With r2SCAN, we obtain for intermetallic Cu12ZnAl3 (space group P4/mmm) a density of states at the Fermi level of 0.30 per eV per atom.

Calculations on electrons in the conduction band of ordered ZnTe0.8Se0.2 (space group P3m1) with r²SCAN + spin-orbit coupling (remark: The undoped crystal's own electrons and holes change the coefficient by 10 μV/K or more up to 10¹⁸ per cm³ at 900 K, and the second set's often at heavier doping and lower temperature too. Those values hang on the gap, and on giving electrons and holes the same relaxation time. r2SCAN usually makes a gap too narrow. HSE06 gives these bands a gap of 1.22 eV) yield a thermopower at 600 K for a doping level of 1e+18 cm⁻³ of -363 uV/K, a thermopower at 600 K for a doping level of 1e+19 cm⁻³ of -172 uV/K and a thermopower at 600 K for a doping level of 1e+20 cm⁻³ of -40 uV/K.

Calculations on the strontium aluminum nitride Sr3Al2N4 (space group C2/c) with r²SCAN shifted to the HSE06 gap yield a refractive index approximately perpendicular to (001) at a wavelength of 589 nm of 2.26, a refractive index n along [010] at λ = 589 nm of 2.30 and a refractive index for 589 nm light polarised at an angle of 5° to the a-axis of 2.33.

With r²SCAN+rVV10, we obtain for amorphous Nb51Ti27La22 oxide (remark: a learned potential made the glass) a material density of 4.839 g cm⁻³, a modulus of elasticity of 87.326 GPa, a mean coordination of the cations of 6.062, a mean bond length of 2.108 angstrom and a formation energy per atom of -3.191 eV per atom.